DFT results

| Compound | Symmetry | Theory | C44 [GPa] | Isotropic Poisson ratio (VRH) | Longitudinal sound velocity vl (polycrystalline) [km s⁻¹] | Transverse elastic wave velocity in the polycrystal [km s⁻¹] | Debye temperature derived from elastic moduli [K] |
|---|---|---|---|---|---|---|---|
| Cd6SSeTe4 | P3m1 | PET-MAD-S 1.6 (machine-learned potential) | 5.88 | 0.393 | 3.116 | 1.309 | 138.3 |